Cd2Ge2P3As (C2) | DFT (r2SCAN) | conventional cell volume (16 atoms): 370.2 Å³
K2MoO3(C2O4)·H2O (P21/c) | r2SCAN+U+rVV10 | conventional cell volume (60 atoms): 800.4 Å³ | volume per atom: 13.34 Å³
SnTiGe2Te2 (P4mm) | rev-vdW-DF2 | conventional cell volume (6 atoms): 136.7 Å³
AgRh3Cu6 (Pm) | DFT (PBEsol) | conventional cell volume (10 atoms): 127.0 Å³
2H Cu3Al martensite | DFT (PBEsol) | conventional cell volume (8 atoms): 95.84 Å³
hexagonal close-packed osmium | revPBE | conventional cell volume: 28.76 Å³ | number of atoms in the cell: 2
Pd5AuC2 (C2) | r2SCAN+rVV10 | conventional cell volume (Z = 2): 213.6 Å³
L10 NiZn | SevenNet-0 (machine-learned potential) | conventional cell volume (Z = 1): 24.13 Å³
chalcopyrite lithium indium diselenide | DFT (PBEsol) | conventional cell volume: 414.7 Å³ | number of formula units Z: 4 | volume per atom: 25.92 Å³
LaV2Al20 (Fd-3m) | revPBE | conventional cell volume (Z = 8): 3157 Å³ | volume per atom: 17.16 Å³
MgPbAsP (I212121) | DFT (LDA) | conventional cell volume: 424.2 Å³ | number of atoms in the cell: 16
In6NP4As (R3) | r2SCAN+rVV10 | conventional cell volume (hexagonal axes, 36 atoms): 857.1 Å³
Ba2CoO3 (Immm) | hybrid DFT (HSE06) (remark: doubtful) | conventional cell volume (Z = 2): 200.1 Å³
CsYHgBr6 (P312) | DFT (r2SCAN) | conventional cell volume: 374.3 Å³ | number of formula units Z: 1
Lu2Ni2In (Cmmm) | DFT (r2SCAN) | conventional cell volume: 191.3 Å³ | number of formula units Z: 2
Hf2SnGeSi2N8 (Pm) | DFT (PBEsol) | conventional cell volume: 190.1 Å³ | number of formula units Z: 1